DFT results

Within HSE06 with spin–orbit coupling, valence-band holes in hexagonal CaCuSb (space group P63/mmc) is found to have a peak τ-scaled power factor σS²/τ at 300 K under the constraint abs(S) ≥ 100 μV K⁻¹ of 1.7 ×10¹⁰ W/(m K² s).
Within r2SCAN with HSE06 band edges, S-site N in cubic ZrOS (space group P213) is found to have a ZPL energy for electron capture by the 0 charge state of 2.72 eV, a Franck–Condon relaxation energy on electron trapping by the 0 charge state of 0.95 eV, a mean phonon energy ħω for electron capture at q = 0 of 39 meV, a lower limit on the Huang–Rhys factor for electron capture by a center of charge 0 of 24.3 and a photoluminescence peak energy for radiative recombination of a conduction-band electron with the defect in charge state 0 of 1.77 eV.
monoclinic Ag4Ba2SrCaBi4 (space group C2/m) was studied in SevenNet-0 (machine-learned potential), where its bulk modulus K equals 33 GPa.
Within r2SCAN+rVV10, rhombohedral EuSnBr4 (space group R-3m) is found to have a local magnetic moment on Eu of 6.88 μ_B.
Ba4O3F (space group Pm-3m) was studied in r2SCAN, where its nearest-neighbour Ba–F distance equals 2.76 Å and its nearest-neighbour Ba–O distance equals 2.76 Å.
Within r2SCAN+rVV10, triclinic Pt4SSe6Te (space group P1) is found to have an a-axis lattice constant of 3.748 Å, a cell length b of 6.490 Å and a length of lattice vector c of 11.16 Å.
Within r2SCAN with HSE06 band edges, O-site F in orthorhombic Ba3Sr4O7 (space group Immm) (Wyckoff position 4j (0.5, 0, 0.07), chemical potential limit giving the lowest defect formation energy) (remark: further charges may be stable) is found to have an E_f(q = +1, EF = E_VBM) of -3.03 eV and an E_f(q = 0, EF = E_VBM) of 0.82 eV.
CuIn5S8 (space group P-42m) was studied in r2SCAN, where its mean atomic volume equals 24.9 A^3/atom.
monoclinic MnPaTiO6 (space group C2/c) was studied in r2SCAN+U shifted to the HSE06 gap, where its long-wavelength refractive index equals 2.28, its clamped-ion dielectric permittivity ε(∞) equals 5.22, its refractive index n (λ = 589 nm) equals 2.40, its long-wavelength birefringence equals 0.304, its birefringence Δn at 589 nm equals 0.364 and its direct absorption onset at α = 1 μm⁻¹ equals 2.73 eV.
Within r2SCAN, orthorhombic BaFeF4 (space group Cmc21) is found to have a density of 4.93 g/cm^3, an E_compound − E_competing phases of 25 meV per atom and a cohesive energy of the solid of 4.99 eV per atom. Measurements on it find a density of 4.74 g/cm³.
the SrSnO3/PbHfO3 heterojunction, (001) orientation, at the in-plane lattice constant of SrSnO3 was studied in a dielectric-dependent hybrid with spin–orbit coupling, where its valence band offset of SrSnO3 with respect to PbHfO3 equals -1.44 eV, its calculated band gap Eg of SrSnO3 equals 4.28 eV and its calculated band gap Eg of PbHfO3 equals 3.46 eV.
Within PBEsol, Mg2TeSe (space group P4/nmm) (2 + 2 superlattice) is found to have a Debye temperature from elastic wave velocities of 326.3 K.